compound & space group & system & theory & remark & result & lab value \\
\hline
GeO2 & P-31m & - & hybrid DFT (HSE06) & - & heat of formation -1.57 eV/atom & GeO2 (phase not stated): formation enthalpy = -536.8 kJ/mol (298 K) \\
SrTiO$_{3}$(110) deposited on KHgF$_{3}$(110) & - & - & r²SCAN+rVV10 with HSE06 band edges & - & valence band offset of SrTiO$_{3}$ with respect to KHgF$_{3}$ 0.293 eV; conduction band offset of SrTiO$_{3}$ with respect to KHgF$_{3}$ 1.46 eV & - \\
RuB$_{2}$(100)/Mg$_{2}$Ge(111) interface & - & - & r²SCAN+rVV10 & - & shortest interatomic distance across the interface 2.35 Å; interfacial dipole energy 2.69 eV & - \\
tetragonal K$_{2}$ScAlO$_{4}$ & I-4 & - & DFT (r2SCAN) & - & ΔE$_{hull}$ 66 meV per atom; crystal binding energy relative to isolated atoms 5.44 eV/atom; D$_{calc}$ 2.77 g/cm3 & - \\
CoAu2Sn4 & C2/m & - & MACE-MPA-0 (machine-learned potential) & - & G$_{H}$ 24.03 GPa; VRH Young's modulus 65.03 GPa; ν$_{VRH}$ 0.353; v$_{L}$ (polycrystal) 3.270 km/s; polycrystalline shear wave velocity 1.558 km/s; Debye temperature from elastic constants 185.6 K & - \\
CuMg2GaS4 & I-42m & at 600 K & DFT (r2SCAN) & - & a-axis lattice thermal conductivity 3.1 W/m·K; lattice thermal conductivity along the b axis 3.1 W/m·K; κ$_{lat}$ (c axis) 2.7 W/m·K & - \\
AlInWO₆ & P312 & biaxially strained by +2% in the (101̄0) plane, cell otherwise fixed & DFT-PBEsol & - & lowest ω$_{opt}$(Γ) (< 0 if imaginary) 111.6 cm-1; ε$_{∞}$ (isotropic average) 5.980; orientationally averaged refractive index in the long-wavelength limit 2.445 & - \\
LaZn3Al & I4mm & - & hybrid DFT (HSE06) & without LO-TO splitting & highest optical phonon frequency at Γ 293 cm-1 & - \\
orthorhombic ZrAu$_{2}$Zn$_{8}$ & Immm & - & DFT (r2SCAN) & - & ħω_p (intraband, unscreened) 4.03 eV; smallest eigenvalue of the unscreened plasma frequency tensor 3.01 eV; position of the lowest plasmon resonance 12.45 eV; quasi-static Q$_{LSPR}$ (−ε$_{1}$/ε$_{2}$) at 633 nm 0.08; solar-weighted absorptance of an optically thick sample 36 %; visible light transmittance of a 10 nm film 15 % & - \\
monoclinic discandium trisulfide & C2/m & interstitial H atom & r²SCAN with HSE06 band edges & further charges may be stable & (1+/1−) transition level above the valence band 1.87 eV; (1+/1−) transition level below the conduction band 0.05 eV & - \\
Ca$_{2}$CuFeO$_{3}$S & - & (100) film, ≈8 Å thick, Fe → Al substitution at the outermost Fe sites & DFT-PBEsol & - & WF 3.72 eV & - \\
ThMgPd2Ge2 & P-3m1 & - & DFT (r2SCAN) & - & distance between the nearest palladium and germanium atoms 2.53 Å; distance between the nearest magnesium and palladium atoms 2.79 Å; distance between the nearest thorium and germanium atoms 3.13 Å & - \\
monoclinic CuAu & C2/m & - & DFT (r2SCAN) & - & lightness in the CIE L*a*b* color space 84; CIE a* 1; b* (CIELAB color) 9; CIELAB chroma 9 & - \\
Fe5Co3B4 & Cm & neutral B vacancy (next to 2 B, 1 Co and 7 Fe), 36-atom cell & DFT-PBEsol & - & D(E) averaged from about 0.4 eV below to about 0.4 eV above E$_{F}$ 0.833 states/eV per atom; spin polarisation of the electronic states near the Fermi level -17.35 %; net spin magnetic moment per cell 35.39 μB; maximum local spin moment 2.177 μB & - \\
RaSrSTe & R3m & +2% uniaxial strain along [0001] & DFT (r2SCAN) & - & mean transverse normal strain -0.605 % & - \\
tetragonal Cu$_{2}$CaGeS$_{4}$ & I-42m & - & PET-OMAD-S (machine-learned potential) & - & atomic volume 19.8 Å3/atom & - \\
monoclinic magnesium hexafluoroantimonate & C2 & - & r²SCAN+rVV10 & - & modulus of rigidity 18.8 GPa; Young's modulus of elasticity 46.0 GPa; Poisson's coefficient ν 0.23; D$_{calc}$ 4.36 g/cm3; bulk modulus (K) 27.9 GPa; universal anisotropy index A^U 0.56 & - \\
cubic Sr$_{2}$Ir & Fm-3m & - & DFT (r2SCAN) & - & distance between the nearest strontium and iridium atoms 3.12 Å & - \\
monoclinic Sn$_{5}$SSe$_{4}$ & C2/m & external pressure of 3 GPa & PET-OMAD-S (machine-learned potential) & - & atomic volume 24.5 Å3/atom & - \\
amorphous Se-Te-Ag-Sb (27 at.% Te, 23 at.% Ag and 23 at.% Sb, balance Se) & - & - & r²SCAN+rVV10 & a learned potential made the glass; this method failed its lab check; its conductivities tend to be low & thermal conductivity at 600 K from Allen-Feldman theory 0.177 W/m·K & - \\
monoclinic ZrSnS$_{3}$Se & Cm & neutral S vacancy (site 3 of 3), periodic cell with 36 atoms & TM & - & computed largest eigenvalue gap in the neighborhood of the Fermi level 0.207 eV; computed E$_{gap}$ (HOMO-LUMO) 0.000 eV & - \\
rhombohedral Ta$_{2}$Be$_{17}$ & R-3m & - & DFT (r2SCAN) & - & average volume of tantalum atoms by Bader partitioning 16.3 Å3; average volume of beryllium atoms by Bader partitioning 4.0 Å3 & - \\
orthorhombic Cd(HF$_{2}$)$_{2}$ & Fddd & - & DFT (r2SCAN) & - & ⟨q$_{Bader}$⟩(Cd) 1.58 e; ⟨q$_{Bader}$⟩(H) 0.74 e; ⟨q$_{Bader}$⟩(F) -0.77 e & - \\
monoclinic KAg$_{2}$PSeS$_{3}$ & Cm & - & r²SCAN + SOC & - & hole-band spin splitting 0.00 meV; valence-band spin-splitting coefficient α 0.12 eV Å; spin splitting Δ$_{CB}$ 0.00 meV; CB spin-splitting coefficient α 0.07 eV Å & - \\
BaSrZnGa & F-43m & - & DFT (r2SCAN) & - & lightness in the CIE L*a*b* color space 84; CIE a* -4; b* (CIELAB color) -2; CIELAB chroma 4 & - \\
monoclinic K$_{3}$PuO$_{4}$(OH)$_{2}$·2H$_{2}$O & P2$_{1}$/c & at a temperature of 300 K & DFT (r2SCAN) & - & 3rd-order/2nd-order force ratio in percent for thermal displacements with classical statistics 19 & - \\
hexagonal Gd$_{2}$Ni$_{12}$P$_{7}$ & P-6 & - & DFT (r2SCAN) & - & number of electrons in occupied 3p states per P atom 3.8; occupied P 3p band centre relative to E$_{F}$ -5.33 eV & - \\
hexagonal LaRh$_{3}$Sn$_{2}$ & P6/mmm & - & DFT (r2SCAN) & - & C$_{abs}$/V of a small sphere in water (400–700 nm) 20 μm²/μm³; C$_{abs}$/V of a small sphere in water (700–1350 nm) 4.0 μm²/μm³ & - \\
CaBi7Ti6O24 & P1 & - & r²SCAN shifted to the HSE06 gap & - & computed absorption edge offset above E$_{g}$ 0.69 eV; threshold energy for direct absorption of 10 per micrometer 4.19 eV; absorption coefficient at 589 nm from direct transitions 3.0 per μm; ideal PCE at 0.5 μm absorber thickness (direct transitions only) 13.9 % & - \\
tetragonal In$_{2}$Al$_{2}$AsSb$_{3}$ & P-4m2 & neutral As on the Sb site (next to 4 In), 32-site supercell, all Δμ = 0 relative to the elemental phases & DFT-PBEsol & - & defect formation energy -0.27 eV & - \\
rhombohedral Ba$_{3}$O$_{2}$ & R-3m & - & r²SCAN+rVV10 & - & D$_{calc}$ 5.35 g/cm3; energy relative to competing phases 70 meV per atom; crystal binding energy relative to isolated atoms 4.67 eV/atom; DOS at the Fermi level 0.52 per eV per atom & - \\
trigonal TiCr$_{3}$Ga$_{2}$C$_{2}$ & P3m1 & - & DFT (r2SCAN) & - & number of electrons in occupied 3d states per Ti atom 2.8; occupied Ti 3d band centre relative to E$_{F}$ -2.61 eV; number of electrons in occupied 3d states per Cr atom 5.0; occupied Cr 3d band centre relative to E$_{F}$ -2.58 eV; number of electrons in occupied 4s states per Ga atom 1.2; occupied Ga 4s band centre relative to E$_{F}$ -6.31 eV & - \\